Computed values

Ba7Fe6S14 [C2/c] by HSE06 -> calculated smallest direct gap 2.50 eV
potassium trimolybdate [C2/c] by r2SCANh -> calculated smallest direct gap 4.66 eV, calculated E_gap with SO coupling 4.65 eV, crystal density 3.59 g/cm3, energy above the convex hull of competing phases -3 meV/atom; vs experiment: density 3.64 g/cm³ (single crystal, X-ray density, X-ray diffraction)
Ba2CaP2 [P21/c] by HSE06 -> calculated smallest direct gap 2.18 eV, calculated E_gap with SO coupling 2.18 eV
TaIrSe4 [Pmn21] by r2SCAN+rVV10 -> calculated smallest direct gap 0.38 eV